Compound & Theory & Conventional cell volume (Z = 8) [Å³] & Volume per atom [Å³] \\
\hline
cyanospinel K2Zn(CN)4 & r2SCAN+D4 & 1935 & 21.99 \\